DFT results

formula & symmetry & case & theory & remark & result \\
\hline
TlHBr & Immm & - & AM05 & - & hole mass (harmonic mean over directions) 0.541 m_e \\
SrAg$_{2}$Se$_{2}$ & P$\bar{3}$m1 & - & LDA & - & hole mass (harmonic mean over directions) 0.189 m_e; shear modulus (Hill average) 19.22 GPa; Young's modulus (Hill average) 52.48 GPa; elastic constant C11 97.69 GPa; elastic constant C12 51.51 GPa \\
Hg$_{2}$Zn$_{5}$S$_{7}$ & I$\bar{4}$m2 & biaxial ε$_{∥}$ = -1%, (001) plane & r2SCAN & - & hole mass (harmonic mean over directions) 0.433 m_e; energy relative to the unstrained cell 1.019 meV/atom; mean in-plane stress, positive in tension -0.778 GPa \\
LiZnCdGaSe$_{4}$ & I$\bar{4}$ & - & mTASK & - & hole mass (harmonic mean over directions) 0.471 m_e \\
ScInNb2O8 & P2 & 1 + 1 superlattice & r2SCAN & doubtful & hole mass (harmonic mean over directions) 2.350 m_e \\
AgAlGeO$_{4}$ & C2 & - & r2SCAN & doubtful & hole mass (harmonic mean over directions) 4.656 m_e \\
TlZn$_{2}$I$_{5}$ & C2 & - & LDA & doubtful & hole mass (harmonic mean over directions) 1.171 m_e \\
CaF$_{2}$ (calcium difluoride) & Fm$\bar{3}$m & +3% equibiaxial strain in (110), other strain components zero & r2SCAN & - & hole mass (harmonic mean over directions) 2.071 m_e; energy relative to the unstrained cell 14.33 meV/atom; mean in-plane stress, positive in tension 5.306 GPa \\
K$_{2}$LaBiTe$_{4}$ & P2/m & - & PBEsol & - & hole mass (harmonic mean over directions) 0.558 m_e; shear modulus (Hill average) 14.89 GPa; Young's modulus (Hill average) 37.73 GPa; Poisson's ratio (Hill average) 0.267; longitudinal speed of sound in a polycrystal 2.982 km/s \\
In$_{2}$Si$_{2}$O$_{7}$ (indium pyrosilicate) & C2/m & uniaxial [001] strain of -1.6% & r2SCAN & doubtful & hole mass (harmonic mean over directions) 2.220 m_e \\
CH4N2Se & P21212 & at 1 GPa & r2SCAN+D3(BJ) & doubtful & hole mass (harmonic mean over directions) 1.085 m_e \\
RbNaAuAs & Ama2 & - & r2SCAN & - & hole mass (harmonic mean over directions) 0.793 m_e \\
BaSrLaNbO$_{6}$ & Cm & - & r2SCAN+D3(BJ)-ATM & doubtful & hole mass (harmonic mean over directions) 3.234 m_e \\
Ag$_{2}$B$_{2}$S$_{2}$TeSe & C2 & - & SCAN+rVV10 & - & hole mass (harmonic mean over directions) 0.524 m_e \\
BaFeSeO₆ & P312, No. 149 & - & r2SCAN+rVV10 & doubtful & hole mass (harmonic mean over directions) 3.031 m_e \\
Mg4Bi2O & I4/mmm & - & r2SCAN+rVV10 & doubtful: the gap is so narrow that the bands may be inverted & hole mass (harmonic mean over directions) 0.275 m_e \\
tetragonal HfZrPt₂AlBi & No. 82 & uniaxial strain ε = +1% along [001] & PBEsol & - & hole mass (harmonic mean over directions) 0.612 m_e; energy relative to the unstrained cell 0.898 meV/atom; uniaxial stress, positive in tension 1.389 GPa \\
C10H4Cl2N2S & P-1 & at 1.5 GPa & r2SCAN & doubtful & hole mass (harmonic mean over directions) 1.428 m_e \\
NaMgBi & F$\bar{4}$3m & - & mTASK & - & hole mass (harmonic mean over directions) 0.258 m_e \\
ScBiS3 & R3c & +2% biaxial strain in the (0001) plane, other dimensions held & SCAN+rVV10 & - & hole mass (harmonic mean over directions) 1.022 m_e \\
C$_{6}$H$_{2}$Br$_{2}$N$_{2}$O & P2$_{1}$2$_{1}$2$_{1}$ & - & rev-vdW-DF2 & doubtful & hole mass (harmonic mean over directions) 6.030 m_e \\
CdZn4SeTe4 & Cm & - & optB88-vdW & doubtful: the gap is so narrow that the bands may be inverted & hole mass (harmonic mean over directions) 0.183 m_e \\
C34H44 & P-1 & at 1 GPa & BEEF-vdW & - & hole mass (harmonic mean over directions) 6.705 m_e \\
MgSeO$_{4}$ (magnesium selenate) & Pmn2$_{1}$ & - & r2SCAN & - & hole mass (harmonic mean over directions) 2.399 m_e; energy relative to the Cmcm structure 37.64 meV/atom \\